Calculations on glassy Al-La-Y-O-N (cation ratio Al:La:Y = 86:8:6, N/(N+O) = 0.3) with r²SCAN+rVV10 (remark: a learned potential made the glass; this method failed its lab check; its conductivities tend to be low) yield a κ_AF at 100 K of 0.438 W m-1 K-1, a κ_AF at 150 K of 0.694 W m-1 K-1, a κ_AF at 200 K of 0.889 W m-1 K-1, a κ_AF at 250 K of 1.03 W m-1 K-1, a κ_AF at 400 K of 1.28 W m-1 K-1 and a κ_AF at 500 K of 1.35 W m-1 K-1. With r²SCAN+rVV10, we obtain for tetragonal TaP (001)/monoclinic Ta2Se3 (10-1) a d_min (film–substrate) of 2.52 Å. With r2SCAN, we obtain for 6H-SiC (remark: signs depend on the cell's orientation) an ionic Pockels coefficient r13 of 0.26 pm/V and an ionic Pockels coefficient r51 of 0.25 pm/V. With r2SCAN, we obtain for GaRhS3 (space group Pnma) (at T = 600 K) a median velocity of phonons carrying heat along the best-conducting direction of 2.2 km/s and a κ-weighted median phonon lifetime for transport along the most conductive direction of 14 ps.